DFT results

compound	space group	functional	result
NiYSi3	Cmmm	r2SCAN+rVV10	solar absorptance α_s (flat surface) 47 %; localized surface plasmon resonance quality factor −ε_1/ε_2 at 633 nm 0.00; 633 nm reflectivity 51 %
Cu2ScSi2	I4/mmm	r2SCAN meta-GGA	solar absorptance α_s (flat surface) 45 %; localized surface plasmon resonance quality factor −ε_1/ε_2 at 633 nm 0.00; 633 nm reflectivity 54 %; polarization contrast in reflectance at 633 nm 5 points; ω_p,mid/ω_p,max (principal values) 1
heazlewoodite (Ni3S2)	-	r2SCAN meta-GGA	solar absorptance α_s (flat surface) 38 %; daylight transmittance at a film thickness of 200 nm 0.0 %; 633 nm reflectivity 63 %; localized surface plasmon resonance quality factor −ε_1/ε_2 at 633 nm 0.58; polarization contrast in reflectance at 633 nm 3 points
ordered LiMg0.5Cd0.5	Fm-3m	r2SCAN meta-GGA	solar absorptance α_s (flat surface) 21 %; localized surface plasmon resonance quality factor −ε_1/ε_2 at 633 nm 0.89; 633 nm reflectivity 68 %; daylight transmittance at a film thickness of 10 nm 26 %; polarization contrast in reflectance at 633 nm 0 points; ω_p,mid/ω_p,max (principal values) 1
AgTe2	P-3m1	r2SCAN+rVV10	solar absorptance α_s (flat surface) 23 %; localized surface plasmon resonance quality factor −ε_1/ε_2 at 633 nm 1.18; 633 nm reflectivity 79 %; daylight transmittance at a film thickness of 10 nm 19 %; polarization contrast in reflectance at 633 nm 7 points; avg. imaginary dielectric constant from band-to-band transitions (800–2500 nm) 71.9
LiMgIn2	I4/mmm	r2SCAN meta-GGA	solar absorptance α_s (flat surface) 20 %; localized surface plasmon resonance quality factor −ε_1/ε_2 at 250 nm 2.47; 250 nm reflectivity 77 %; daylight transmittance at a film thickness of 10 nm 29 %; polarization contrast in reflectance at 250 nm 4 points; ω_p,mid/ω_p,max (principal values) 1
Au2CuMg	Fm-3m	r2SCAN meta-GGA	solar absorptance α_s (flat surface) 17 %; localized surface plasmon resonance quality factor −ε_1/ε_2 at 633 nm 2.21; 633 nm reflectivity 82 %; daylight transmittance at a film thickness of 10 nm 37 %; polarization contrast in reflectance at 633 nm 0 points; ω_p,mid/ω_p,max (principal values) 1
CaMg7Pd	P312	r2SCAN meta-GGA	solar absorptance α_s (flat surface) 19 %; localized surface plasmon resonance quality factor −ε_1/ε_2 at 532 nm 1.63; 532 nm reflectivity 78 %; daylight transmittance at a film thickness of 10 nm 29 %; polarization contrast in reflectance at 532 nm 4 points
Au3Ba2K	P-3m1	r2SCAN meta-GGA	solar absorptance α_s (flat surface) 51 %; localized surface plasmon resonance quality factor −ε_1/ε_2 at 633 nm 0.44; 633 nm reflectivity 39 %; visible light transmittance of a 10 nm thick film 77 %
Pd2SrP2	I4/mmm	r2SCAN meta-GGA	solar absorptance α_s (flat surface) 51 %; localized surface plasmon resonance quality factor −ε_1/ε_2 at 532 nm 0.02; 532 nm reflectivity 38 %; daylight transmittance at a film thickness of 10 nm 41 %; polarization contrast in reflectance at 532 nm 35 points
NiNbP	Pnma	r2SCAN meta-GGA	solar absorptance α_s (flat surface) 46 %; localized surface plasmon resonance quality factor −ε_1/ε_2 at 450 nm 0.00; 450 nm reflectivity 49 %; polarization contrast in reflectance at 450 nm 4 points
ThAsN	P4/nmm	r2SCAN+rVV10	solar absorptance α_s (flat surface) 41 %; localized surface plasmon resonance quality factor −ε_1/ε_2 at 1064 nm 3.69; 1064 nm reflectivity 70 %; daylight transmittance at a film thickness of 10 nm 85 %; polarization contrast in reflectance at 1064 nm 69 points